ScPdAg [I4mm, #107], on the lattice of ScAuAg | HSE06 hybrid DFT | calculated electronic band gap 0.00 eV